Computed values

NbO(PO4) (P4/n)
functional: HSE
calculated direct band gap: 5.20 eV
calculated band gap with SOC: 5.02 eV

BaPd₅Sn₃ (Cmcm)
functional: r²SCAN
5p-projected electron count per Sn site in the occupied bands: 2.8
E_F-referenced center of mass of the occupied Sn 5p partial DOS: -3.07 eV

hexagonal pentatitanium trisilicide, at a temperature of 300 K
functional: r²SCAN
remark: metallic, and in good metals electrons carry most of the heat; the lattice part leaves out scattering by electrons, so may be too high
electronic part of the thermal conductivity at 300 K derived from the electrical resistivity via the W–F law: 16 W m-1 K-1
lattice thermal conductivity (k_L): 16 W m-1 K-1
lattice contribution to thermal conductivity in the isotopically pure limit: 17 W m-1 K-1
κ_lat (grain size 100 nm): 9.5 W m-1 K-1
lattice thermal diffusivity (D_lat): 6.7 mm²/s
C_V: 2.34 MJ/(m³ K)
C_v-weighted anharmonic phonon linewidth as % of frequency: 0.51
measured: thermal conductivity 15.2 W/(m K) (298 K)

titanium monosulfide (TiS) (I4₁md)
functional: GGA-PBEsol
enthalpy of formation: -1.65 eV per atom
measured: TiS (P63/mmc): formation enthalpy -65 kcal/mol (298 K)

AlVWO₆ (P3̄1c)
functional: HSE
calculated direct band gap: 2.60 eV
calculated band gap with SOC: 2.55 eV

CoTeS (P3m1), sheet, 1 layer
functional: r2SCAN+rVV10
cleavage energy: 0.57 J m-2

Ir₅Pt₃ (P4/mmm)
functional: r²SCAN
remark: without LO-TO splitting
highest phonon wavenumber at q = 0 (without LO–TO splitting): 196 cm⁻¹

GaV₂O₅ (C2/c)
functional: r2SCAN+U
max. phonon frequency: 892 cm⁻¹
DOS-weighted average phonon frequency ω_av: 386 cm⁻¹
first-moment Debye temperature: 740 K
widest gap in the phonon density of states: 109 cm⁻¹
phonon zero-point energy E_ZP: 71.8 meV/atom
constant-volume specific heat (Cv, 298 K): 0.587 kJ/(kg K)

ordered Cd₀.₅Zn₀.₅Te (P3m1), (112̄0) surface plane, terminated by CdZnTe₂ over CdZnTe₂, from the bulk band edges
functional: HSE
surface EA: 3.82 eV

LaTiCuSi (Cmmm), non-spin-polarized
functional: r²SCAN
density ρ: 5.67 g/cm³
cohesive energy (E_coh): 4.78 eV per atom
DOS(E_F): 0.953 per eV per atom

ordered BeTe₀.₅Se₀.₅ (I4̄2d), N dopant on a Se site, at the allowed chemical potentials that minimize its formation energy
functional: r2SCAN with HSE06 band edges
E_form at the VBM (q = 0): 2.61 eV
E_form at the VBM (q = -1): 2.71 eV

trigonal Li₂CeP₂(101̄1)/cubic AlP(100)
functional: r2SCAN+rVV10
work of separation per unit area: 1.19 J m-2
minimum distance across the interface d_min: 2.31 Å
interface dipole: -1.52 eV